Computed values

## tetragonal MgCdHg2Te4 (No. 111)
GGA-PBEsol results
remark: doubtful
c-axis lattice thermal conductivity at 300 K: 1.172 W/mK